Calculated properties

Q: What does r²SCAN+U give for Mg₂Pd₃Ti₂O₁₂ [P2/m]?
A: The net magnetisation is 0.00 μB per formula unit.

Task: estimate the HSE06 result for Cs₂CF₆ [Fm3̄m].
Answer: net magnetisation 0.00 μB per formula unit